DFT results

When rhombohedral Mn3Mg2O8 (space group R-3m) is calculated with HSE06, the atomic volume is 10.8 Å³/atom.
We ran r2SCAN on K3Na2TiF9 (space group P-3m1) and found that its conduction-band effective mass parallel to the ab plane is 35 m_0.
We ran SevenNet-0 (machine-learned potential) on rhombohedral Hg2Cd3SeTe4 (space group R3m) (under biaxial strain of -0.8% in the (10-10) plane) and found that its lowest optical-branch frequency at the BZ center (negative for an imaginary mode) is 15.76 1/cm.
We ran r2SCAN on hexagonal InHfCu2 (space group P63/mmc) and found that its elastic constant C11 is 219 GPa, its elastic constant C12 is 109 GPa, its elastic constant C13 is 81.6 GPa, its elastic constant C33 is 223 GPa and its elastic constant C44 is 64.5 GPa.
When C2H8N2 (space group P21/c) (at 1 GPa) is calculated with HSE06+BSE, the binding energy E_bind of the lowest momentum-direct exciton is 0.874 eV, the energy of the first bright exciton is 5.051 eV and the index of refraction n at a wavelength of 589 nm accounting for electron-hole attraction is 1.696.
We ran r2SCAN on orthorhombic Al9Ga2Zr4Si (space group Pmmm) and found that its volume-normalised absorption cross-section of a small spherical particle in water over 400–700 nm is 10 μm²/μm³ and its volume-normalised absorption cross-section of a small spherical particle in water over 700–1350 nm is 4.5 μm²/μm³.
When positive charge carriers (holes) in trigonal Sn3As2S6 (space group P-3) is calculated with HSE06 + SOC, the Seebeck coefficient at 900 K and a carrier concentration of 1e+18 cm⁻³ is 296 μV/K, the Seebeck coefficient at 900 K and a carrier concentration of 1e+19 cm⁻³ is 266 μV/K and the Seebeck coefficient at 900 K and a carrier concentration of 1e+20 cm⁻³ is 108 μV/K.
When tetragonal Zn4AuPd5 (space group P4/mmm) is calculated with r2SCAN, the elastic constant C11 is 227 GPa, the elastic constant C12 is 113 GPa, the elastic constant C13 is 149 GPa, the elastic constant C33 is 187 GPa, the elastic constant C44 is 82.9 GPa and the elastic constant C66 is 58.6 GPa.
We ran r2SCAN on orthorhombic AgCaO2 (space group Cmme) and found that its volume-normalised absorption cross-section of a small spherical particle in water over 400–700 nm is 43 μm²/μm³ and its volume-normalised absorption cross-section of a small spherical particle in water over 700–1350 nm is 4.3 μm²/μm³.
We ran HSE06 + SOC on electron carriers in triclinic GaInZnSe3S (space group P1) and found that its peak relaxation-time-normalized power factor at 900 K with S at least 100 μV K⁻¹ in absolute value is 8.7 ×10¹⁰ W/(m K² s).
We ran r2SCAN+rVV10 on tetragonal TeO2(100) on an orthorhombic GeSe(100) substrate and found that its separation work is 0.355 J/m^2, its minimum atom–atom distance between film and substrate is 3.10 angstrom and its interfacial dipole energy is 0.246 eV.
When Ti vacancy in tetragonal PbTiO3 (space group P4mm) (in the growth that favours it most) is calculated with r2SCAN with HSE06 band edges, the E_f(q = +1, EF = E_VBM) is 4.68 eV, the E_f(q = 0, EF = E_VBM) is 4.91 eV, the E_f(q = -1, EF = E_VBM) is 5.31 eV and the E_f(q = -4, EF = E_VBM) is 6.97 eV.